Formula; Space group; Theory; Magnetization M [μB per atom]
tetragonal Rh₈Zn₅Te₅; I4/m, #87; r2SCAN; 0.0
orthorhombic ordered Cs₁.₅K₀.₅S; Imm2, #44; r2SCAN; 0.0
monoclinic NaCoF₄; P2₁/c, #14; r2SCAN; 0.0
cubic UN; Fm-3m, #225; PBE; 0.7
LiCa3N; P63/mmc; r²SCAN+rVV10; 0.0
cubic IrSbTe; P2₁3, #198; PBE; 0.0
orthorhombic Lu₂Mn₃Rh; Cmcm, #63; r2SCAN; 0.0
hexagonal NaNbTe₂; P-6m2, #187; r²SCAN+rVV10; 0.0
monoclinic Y(SeO₃)F; P2₁/m, #11; HSE06; 0.0
cubic MgHfOs₂; Fm-3m, #225; PBEsol; 0.0
A15 V₃Al; -; r2SCAN; 0.0
Th3Cd2C; P4132; PBEsol; 0.0
tetragonal YBi₂O₄I; P4/mmm, #123; PBE; 0.0
rhombohedral Lu₂Te₃; R-3m, #166; r²SCAN+rVV10; 0.0
rhombohedral Li₃Y₂As₂P; R3m, #160; r²SCAN+rVV10; 0.0
Hf5N4S4; P2/m; HSE06; 0.0